Computed values

[r2SCAN+rVV10 shifted to the HSE06 gap] C4H16As2N2O8 (No. 14): refractive index n (λ → ∞) = 1.61, high-frequency dielectric constant ε∞ = 2.61, real part of the complex refractive index at 589 nm = 1.63, optical anisotropy Δn in the long-wavelength limit = 0.005, birefringence at a wavelength of 589 nm = 0.005, Abbe no. = 66
[r2SCAN with HSE06 band edges] Nb7TaLi8O24 (No. 146), point defect Ti_Nb, Wyckoff site 9b, x = 0.17, y = 0.83, z = 0.11 (remark: further charges may be stable): 0–0 transition energy for electron capture starting from charge state 0 = 3.95 eV, relaxation energy E_rel (electron capture, initial charge 0) = 1.25 eV, mean energy of the phonons coupled to electron capture by a center of charge 0 = 60 meV, lower-bound estimate of the Huang–Rhys parameter S for electron trapping in charge state 0 = 20.9, photoluminescence peak energy for radiative recombination of a conduction-band electron with the defect in charge state 0 = 2.71 eV
[SevenNet-0 (machine-learned potential)] PbKCsF6 (No. 156), -1% equibiaxial strain in (0001): energy relative to the unstrained structure = 0.459 meV/atom, average in-plane stress (tensile positive) = -0.377 GPa
[DD-RSH-CAM with spin-orbit coupling] CsGaTe2 (C2/m): calculated minimum direct energy gap less the fundamental gap with the dielectric-dependent range-separated hybrid DD-RSH-CAM = 0.49 eV